DFT results

Crystal  Symmetry  Method  Remark  Result  measured
Ta2W4Mo  R-3m  r2SCAN  -  D_calc 17.29 g/cc; energy above the convex hull of competing phases 0 meV atom⁻¹; cohesive energy Ec 7.76 eV atom⁻¹; DOS(EF) 0.37 per eV per atom  -
non-crystalline SnSe (atomic ratio Sn:Se = 13:87)  -  r2SCAN+rVV10  a learned potential made the glass  material density 4.48 g/cc  -
Pt2CoGa  I4/mmm  r2SCAN  -  D_calc 15.44 g/cc; energy above the convex hull of competing phases 0 meV atom⁻¹; cohesive energy Ec 5.16 eV atom⁻¹; DOS(EF) 0.25 per eV per atom  -
Cu5CdSi8O20(OH)4  P-1  r2SCAN+U+rVV10  -  D_calc 3.78 g/cc; energy above the convex hull of competing phases 25 meV atom⁻¹  -
ZrCuAl  P-6m2  r2SCAN  -  D_calc 5.966 g/cc; length of lattice vector a 4.213 angstrom; avg. NN distance at the Al site (3 neighbors) 2.453 angstrom  -
ordered In0.25Ga0.75N  Pmn21  r2SCAN  -  D_calc 6.39 g/cc; energy above the convex hull of competing phases 18 meV atom⁻¹; cohesive energy Ec 4.23 eV atom⁻¹  -
MgGaSiN3  Cc  r2SCAN  -  D_calc 4.18 g/cc; energy above the convex hull of competing phases 12 meV atom⁻¹; cohesive energy Ec 5.05 eV atom⁻¹  -
non-crystalline SiAsS (atomic ratio Si:As:S = 7:14:79)  -  a learned potential  -  mass density ρm 2.222 g/cc; atom density 35.422 atoms/nm³; ⟨CN⟩ 2.281  -
ScTi2Mn  F-43m  r2SCAN  -  D_calc 4.39 g/cc; energy above the convex hull of competing phases 24 meV atom⁻¹; cohesive energy Ec 4.19 eV atom⁻¹; DOS(EF) 0.53 per eV per atom  -
Ga3Al2BP6  P3m1  HSE06  -  D_calc 3.351 g/cc; mean nearest-neighbor separation 2.262 angstrom; length of lattice vector a 3.766 angstrom; c-axis lattice parameter 18.55 angstrom; first-shell ⟨d⟩ at the P site 2.309 angstrom  -
K2H4TeO6  C2/c  r2SCAN+rVV10  -  D_calc 3.09 g/cc  -
cubic CoSe2  -  r2SCAN+rVV10  -  D_calc 7.18 g/cc; cohesive energy Ec 3.82 eV atom⁻¹; DOS(EF) 0.279 per eV per atom  density = 7.1618 g/cm³ (300 K)
SrP6N12H4  Fmm2  r2SCAN+rVV10  -  D_calc 3.04 g/cc; energy above the convex hull of competing phases -12 meV atom⁻¹; cohesive energy Ec 4.64 eV atom⁻¹  -
Sc2TiWN5H  P1  r2SCAN  -  D_calc 6.37 g/cc; cohesive energy Ec 6.05 eV atom⁻¹; DOS(EF) 0.22 per eV per atom  -
amorphous Ta45Si35La20 oxynitride with 16% N  -  a learned potential  -  mass density ρm 5.814 g/cc; atom density 69.31 atoms/nm³; average cation coordination number 5.37  -
Re4PS8Br2  P-1  vdW-DF-cx  -  D_calc 6.05 g/cc; energy above the convex hull of competing phases 18 meV atom⁻¹  -
ZnSnP2  P-4m2  r2SCAN  -  D_calc 4.53 g/cc; energy above the convex hull of competing phases -24 meV atom⁻¹; cohesive energy Ec 3.14 eV atom⁻¹  ZnSnP2 (chalcopyrite, I-42d): density = 4.527 g/cm³ (X-ray)
Mg3MoO6  R-3  r2SCAN  -  D_calc 4.07 g/cc; energy above the convex hull of competing phases 61 meV atom⁻¹; cohesive energy Ec 5.40 eV atom⁻¹  -
BaAgSb  P63/mmc  r2SCAN  -  D_calc 6.38 g/cc; energy above the convex hull of competing phases -111 meV atom⁻¹; cohesive energy Ec 3.42 eV atom⁻¹  -
AuSe  P21/c  r2SCAN+D4  -  D_calc 10.14 g/cc; DOS(EF) 0.107 per eV per atom  -
CsMnRuO6  P-31m  r2SCAN  -  D_calc 4.343 g/cc; mean nearest-neighbor separation 1.998 angstrom; length of lattice vector a 5.105 angstrom; c-axis lattice parameter 13.04 angstrom; avg. NN distance at the Ru site (6 neighbors) 1.896 angstrom  -
CaAs2S2F4  I4/mmm  r2SCAN  -  D_calc 4.34 g/cc; energy above the convex hull of competing phases 325 meV atom⁻¹; cohesive energy Ec 3.72 eV atom⁻¹  -
MnN  P63mc  r2SCAN  -  D_calc 5.20 g/cc; energy above the convex hull of competing phases 183 meV atom⁻¹; cohesive energy Ec 4.41 eV atom⁻¹; DOS(EF) 0.42 per eV per atom  -
PrNiZnAl3  P-6m2  r2SCAN  -  D_calc 5.51 g/cc; energy above the convex hull of competing phases 63 meV atom⁻¹; DOS(EF) 0.29 per eV per atom  -
B1 SrO  -  r2SCAN  -  D_calc 5.01 g/cc; cohesive energy Ec 5.29 eV atom⁻¹  density = 5.1 g/cm³ (rock-salt), cohesive energy = 5.2 eV per atom
InVTe3  P21/m  r2SCAN+rVV10  -  D_calc 6.07 g/cc; energy above the convex hull of competing phases 24 meV atom⁻¹; cohesive energy Ec 3.50 eV atom⁻¹  -
Ba2SrAg  P212121  r2SCAN  -  D_calc 4.05 g/cc  -
K2TlIn3O6  C2/m  r2SCAN  -  D_calc 6.73 g/cc; energy above the convex hull of competing phases 28 meV atom⁻¹; cohesive energy Ec 3.99 eV atom⁻¹  -
non-crystalline Si–La–Al–O–N (25.1 at.% Si, 8 at.% La, 6.8 at.% Al, 36.1 at.% O and 24.1 at.% N)  -  a learned potential  -  mass density ρm 3.694 g/cc; atom density 76.500 atoms/nm³; average cation coordination number 4.685  -
La8P4Se3  C2/m  r2SCAN  -  D_calc 5.48 g/cc; energy above the convex hull of competing phases 41 meV atom⁻¹; cohesive energy Ec 5.41 eV atom⁻¹; DOS(EF) 0.54 per eV per atom  -
ZnMnTi2O6  R3  r2SCAN+U  -  D_calc 4.88 g/cc; energy above the convex hull of competing phases 9 meV atom⁻¹  -
Y2BiNiO6  P1  r2SCAN+U+rVV10  -  D_calc 7.12 g/cc; energy above the convex hull of competing phases 89 meV atom⁻¹  -